Computed values

We ran r2SCAN+rVV10 with HSE06 band edges on P-6m2 MoC(10-10) on F-43m ZnS(110) (remark: this method failed a lab check: a barrier's change between two metals on one substrate) and found that its electron injection barrier is 0.920 eV and its hole injection barrier is 2.48 eV.
We ran r2SCAN with HSE06 band edges on NbC on BeTe(110) (remark: this method failed a lab check: a barrier's change between two contacts on one III–V crystal; this method failed a lab check: a barrier's change between two nitrides or other such compounds on Si or Ge) and found that its electron injection barrier is 1.56 eV and its hole injection barrier is 0.847 eV.
We ran r2SCAN with HSE06 band edges on 4H-SiC(000-1) contacted by Sc5Pb3 (remark: this method failed its lab check) and found that its electron injection barrier is 0.98 eV and its hole injection barrier is 2.16 eV.
When monolayer h-BN on WSi2(110) is calculated with r2SCAN+rVV10 with HSE06 band edges, the electron injection barrier is 2.777 eV and the hole injection barrier is 2.843 eV.
We ran r2SCAN+rVV10 with HSE06 band edges on NiGe(001) on top of CaPdF6(01-12) (remark: this method failed a lab check: a barrier's change between two metals on one substrate) and found that its electron injection barrier is 0.621 eV and its hole injection barrier is 3.81 eV.
We ran r2SCAN+rVV10 with HSE06 band edges on Ti(10-10) on top of TiO2(100) [P42/mnm] (remark: this method failed a lab check: a barrier's change between two metals on one substrate) and found that its electron injection barrier is 0.477 eV and its hole injection barrier is 2.90 eV. When Ti on TiO2 is measured, the Schottky barrier for electrons is 0.18 eV (oxide or sulphide film on metal contact, Schottky emission I-V-T).
We ran r2SCAN with HSE06 band edges on CdTe(001) contacted by Ca (remark: this method failed a lab check: a barrier's change between two contacts on one III–V crystal; this method failed a lab check: a barrier's change between two nitrides or other such compounds on Si or Ge) and found that its electron injection barrier is -0.37 eV and its hole injection barrier is 1.61 eV.
When Pa(110) on top of InSe(0001) [P-6m2] is calculated with r2SCAN+rVV10 with HSE06 band edges (remark: this method failed a lab check: a barrier's change between two metals on one substrate), the electron injection barrier is 0.97 eV and the hole injection barrier is 0.13 eV.
When Al(110) on top of Ag2ZnSiS4(010) is calculated with r2SCAN+rVV10 with HSE06 band edges (remark: this method failed a lab check: a barrier's change between two metals on one substrate), the electron injection barrier is 1.09 eV and the hole injection barrier is 1.89 eV.
When NbB(001) on top of Pr2O2Te(101) is calculated with r2SCAN+rVV10 with HSE06 band edges (remark: this method failed a lab check: a barrier's change between two metals on one substrate; 4f levels left out), the electron injection barrier is 0.67 eV and the hole injection barrier is 1.57 eV.
We ran r2SCAN with HSE06 band edges on Si(001) contacted by Rh2Si, with W segregation (remark: this method failed its lab check) and found that its electron injection barrier is 0.63 eV and its hole injection barrier is 0.49 eV.
When Fm-3m Cu(110) on Pbcn CaNb2O6(010), fit 2 is calculated with r2SCAN+rVV10 with HSE06 band edges (remark: this method failed a lab check: a barrier's change between two metals on one substrate), the electron injection barrier is 1.16 eV and the hole injection barrier is 4.12 eV.